Calculated properties

We ran MACE-MPA-0 (machine-learned potential) on IrSe2 [P4_2/mnm] and found that its cell volume (Z = 2) is 127.7 Å³.
We ran MACE-MPA-0 (machine-learned potential) on L12 Ni3Si and found that its volume of the conventional unit cell is 43.08 Å³ and its number of atoms in the cell is 4.
We ran MACE-MPA-0 (machine-learned potential) on SrVO3 [R-3m] and found that its cell volume V (hexagonal axes, 15 atoms) is 181.1 Å³.
When ScAl2BP4 [P3m1] is calculated with GGA-PBE, the volume of the unit cell (Z = 1) is 157.6 Å³.
When Sc2PN [R-3m] is calculated with HSE, the unit-cell volume (hexagonal axes, 12 atoms) is 175.5 Å³ and the volume per atom is 14.62 Å³.
When RaSn5Br12 [C2/m] is calculated with r2SCAN+rVV10, the unit cell volume (36 atoms) is 1268 Å³.
When CaMg2C3N6 [C2/m] is calculated with GGA-PBEsol, the unit-cell volume (Z = 2) is 284.8 Å³.
When CaLa3Pt2 [Pmc2_1] is calculated with r²SCAN, the conventional cell volume is 343.2 Å³ and the number of formula units Z is 2.
When Al2TeSe [R3m] is calculated with PBE+D3(BJ), the unit cell volume (hexagonal axes) is 328.5 Å³ and the number of formula units Z is 3.
We ran r2SCAN+rVV10 on CdB2O4 [C2/c] and found that its volume of the conventional unit cell (Z = 4) is 290.9 Å³.
When rutile VO2 [P4_2/mnm] is calculated with GGA-PBE, the volume of the conventional unit cell (6 atoms) is 59.88 Å³.
When Ag2LiAsTe2Se2 [C2] is calculated with r²SCAN, the cell volume V is 447.6 Å³ and the number of atoms in the cell is 16.
We ran SevenNet-0 (machine-learned potential) on fluorite-type CoSi2 and found that its cell volume is 154.2 Å³ and its number of atoms in the cell is 12.
When BaCd(O2)2 [P2_1/c] is calculated with r2SCANh, the unit-cell volume is 178.6 Å³ and the number of formula units Z is 2.
We ran r²SCAN on Sn2Si3 [Imma] and found that its unit-cell volume is 510.2 Å³ and its number of formula units Z is 4.
We ran r2SCAN+rVV10 on Rb3TaTe4 [I-43m] and found that its conventional cell volume is 665.8 Å³, its number of formula units Z is 2 and its volume per atom is 41.61 Å³.
When TaSeS [P-6m2] is calculated with PBE+D3(BJ), the unit cell volume is 241.7 Å³ and the number of atoms in the cell is 12.
When Cs2PbCdBr5Cl [Pmmm] is calculated with GGA-PBEsol, the volume of the unit cell is 362.3 Å³ and the number of atoms in the cell is 10.
When In2TeSe [R-3m] is calculated with r²SCAN, the unit-cell volume (hexagonal axes) is 332.0 Å³ and the number of formula units Z is 3.
When SbNO2F6 [Cmmm] is calculated with rev-vdW-DF2 (remark: doubtful: two programs disagree under rev-vdW-DF2), the volume of the conventional unit cell (Z = 2) is 270.0 Å³.
We ran r²SCAN on Ga4Al2P3As3 [P3m1] and found that its volume of the unit cell is 258.5 Å³ and its number of atoms in the cell is 12.
When hexagonal ZnIn2S4 [P6_3mc] is calculated with rev-vdW-DF2, the volume of the unit cell is 323.9 Å³ and the number of formula units Z is 2.
We ran r²SCAN on LaMgAu2Zn2 [P-3m1] and found that its conventional cell volume (6 atoms) is 122.8 Å³.
We ran GGA-PBEsol on ordered Ge0.75Sn0.25 [P2_1/m] and found that its unit-cell volume is 205.2 Å³ and its number of atoms in the cell is 8.
When GaAlTe3 [Cc] is calculated with GGA-PBEsol, the conventional cell volume is 614.2 Å³, the number of atoms in the cell is 20 and the volume per atom is 30.71 Å³.
We ran GGA-PBEsol on ordered Zr0.75Ti0.25AuIn2 [I4/mmm] and found that its volume of the conventional unit cell is 629.7 Å³ and its number of atoms in the cell is 32.
When AgSn2InTe4 [Cmmm] is calculated with PET-OMAD-S (machine-learned potential), the unit cell volume (16 atoms) is 453.1 Å³.
When Li3LaPBi [P3m1] is calculated with GGA-PBE, the cell volume (6 atoms) is 126.7 Å³.
We ran r²SCAN on CaLaZn3In [P3m1] and found that its volume of the conventional unit cell is 142.7 Å³ and its number of atoms in the cell is 6.
We ran r²SCAN on V2BeP [Pmn21] and found that its volume of the unit cell (8 atoms) is 90.24 Å³ and its volume per atom is 11.28 Å³.
We ran r²SCAN on Zr2SiP3 [P-4m2] and found that its volume of the unit cell (Z = 1) is 101.3 Å³ and its volume per atom is 16.89 Å³.
We ran SevenNet-l3i5 (machine-learned potential) on Y3AuZn2Al3 [P-62m] and found that its volume of the unit cell is 185.4 Å³, its number of formula units Z is 1 and its volume per atom is 20.60 Å³.